First-principles data

PBEsol gives monoclinic Ca3ZnO4 [Pm] a lowest ω_opt(Γ) (< 0 if imaginary) of 64.38 cm-1, an average high-frequency dielectric constant of 3.777 and a zero-frequency electronic refractive index (directional average) of 1.943.
WC gives Cu2ScAlSe4 [I-42m] (+1.5% biaxial strain in the (001) plane) a calculated minimum direct band gap of 1.222 eV.
r2SCAN predicts that rhombohedral SrPd2Al [R-3m] has a density of states at the Fermi energy of 0.41 per eV per atom.
r2SCAN with HSE06's shift gives amorphous Ga12Ge24Te64 (at.%) (remark: a learned potential made the glass) a refractive index at 1550 nm of 4.155.